Computed values

Within r2SCAN+rVV10, VPbO2 (R-3m) (remark: doubtful: it includes the strain energy of another functional's geometry) is found to have a formation energy of -1.91 eV per atom.

V6BP2 (P-62m) was studied in r²SCAN, where its states at the Fermi level equals 0.59 per eV per atom.

Zn4S2SeTe (Cm) was studied in LDA, where its lowest optical phonon at the zone centre (negative if imaginary) equals 48.61 cm⁻¹.

Within r2SCAN+rVV10, Na4Ge2Se5(123) surface (P-1) (outermost layer 0.5 Se (out of Na4Se5), subsurface Ge, Na4Se4.5 (out of Na4Se5) and Ge) is found to have a filled surface states above valence top of 0.75 eV and a tensile surface stress averaged over directions of 0.3 N/m.

AlZnAg2Mg (P3m1) was studied in r²SCAN, where its elastic constant (C11) equals 126 GPa, its elastic constant (C12) equals 49.8 GPa, its elastic constant (C13) equals 45.4 GPa, its elastic constant (C33) equals 195 GPa, its elastic constant (C44) equals 20.9 GPa and its elastic constant (C14) equals -3.2 GPa.

Cs3SbO3(100) surface (P213) (outermost layer O, subsurface Cs, SbO and O, from the bulk band edges) was studied in r2SCAN+rVV10, where its surface ionization energy equals 4.43 eV.

ThCs2Rb2O4 (C2/m) was studied in r2SCAN+D4, where its mean electron effective mass equals 0.56 electron masses.

Within GGA-PBEsol, zinc aluminate spinel (Fd-3m) (biaxial ε∥ = -1%, (110) plane) is found to have an energy relative to the unstrained cell of 2.404 meV/atom and a mean in-plane stress, positive in tension of -4.102 GPa.

Within r²SCAN, ordered Sc0.5In0.5N (I41/amd) is found to have a density of 6.48 g/cm³, an energy above competing phases of 134 meV/atom and a cohesive energy of 5.01 eV/atom.

Ag7Pt5 (Pm) was studied in r²SCAN, where its electrons per atom (filled shells, Pt 5d) equals 9.1, its band centre from the Fermi level (filled shells, Pt 5d) equals -2.70 eV, its electrons per atom (filled shells, Ag 4d) equals 9.9 and its band centre from the Fermi level (filled shells, Ag 4d) equals -4.52 eV.

Within r²SCAN, Rh2RuYC (P4/mmm) is found to have an elastic constant (C11) of 359 GPa, an elastic constant (C12) of 135 GPa, an elastic constant (C13) of 144 GPa, an elastic constant (C33) of 404 GPa, an elastic constant (C44) of 104 GPa and an elastic constant (C66) of 54.7 GPa.

Th2LaSi6 (P6/mmm) was studied in the RPA on the volume (on r2SCAN's orbitals), where its volume by the RPA equals 20.52 Å³ per atom.